First-principles data

YSc2Au4Zn (R-3m, #166) by DFT (r2SCAN) → 4d orbital population per Y atom (occupied states) 2.2, band center ε_4d − E_F of occupied Y states -2.62 eV, 3d orbital population per Sc atom (occupied states) 2.0, band center ε_3d − E_F of occupied Sc states -2.52 eV, 5d orbital population per Au atom (occupied states) 9.6, band center ε_5d − E_F of occupied Au states -5.18 eV
C4H16In2N2Sb2Se7 (C2/c, #15) by r2SCAN+rVV10 → 2p orbital population per C atom (occupied states) 3.1, band center ε_2p − E_VBM of occupied C states -6.07 eV, 4p orbital population per Se atom (occupied states) 4.6, band center ε_4p − E_VBM of occupied Se states -1.65 eV